* Sn2GeSiO8 (space group P-4m2): PET-OMat-S (machine-learned potential) unit cell volume 286.6 Å³, number of formula units Z 1
* tetragonal Cu16Hg8Si7PoTe32 (space group P-42m): HSEsol cell volume 1771 Å³, number of atoms in the cell 64
* tetragonal Fe-Cu compound FeCu8 (space group I4/mmm): PBEsol (remark: not the ground state) conventional cell volume 204.6 Å³, number of atoms in the cell 18, volume per atom 11.37 Å³
* Cu2CdSnS2Se2 (space group C2): PET-OMat-S (machine-learned potential) cell volume 375.2 Å³, number of formula units Z 2
* monoclinic In2BAl3N6 (space group Cm): LDA cell volume (24 atoms) 261.9 Å³, volume per atom 10.91 Å³
* Cr5Si3 (space group I4/mcm): r2SCAN cell volume (Z = 4) 390.1 Å³
* cubic Pt-In compound PtIn2 (space group Fm-3m): N12 conventional cell volume (Z = 4) 260.3 Å³, volume per atom 21.69 Å³
* tetragonal Fe-Pd-Au compound FePd6Au (space group P4/mmm): EAM (force field) conventional cell volume (8 atoms) 117.1 Å³
* Ga2B2N3As (space group R3m): rev-vdW-DF2 volume of the conventional unit cell (hexagonal axes) 258.6 Å³, number of formula units Z 3
* tetragonal thallium lanthanum selenide TlLa5Se8 (space group I-4): r2SCAN+rVV10 unit cell volume 761.9 Å³, number of formula units Z 2
* CaY2SnO6 (space group R3): r2SCAN+D3(BJ) unit cell volume (hexagonal axes, Z = 3) 412.5 Å³
* monoclinic Cu6Sn5: revPBE cell volume 828.1 Å³, number of formula units Z 4
* rhombohedral Ta-Nb-Co compound Ta3Nb4Co6 (space group R-3m): r2SCAN unit cell volume (hexagonal axes, 39 atoms) 557.3 Å³
* BeZr (space group Cmcm): SCAN unit-cell volume (8 atoms) 128.4 Å³
* MgCd3As8 (space group C222): PBEsol unit cell volume 586.4 Å³, number of formula units Z 2
* rhombohedral GeTiSe3 (space group R-3): r2SCAN+rVV10 cell volume (hexagonal axes, 30 atoms) 683.3 Å³, volume per atom 22.78 Å³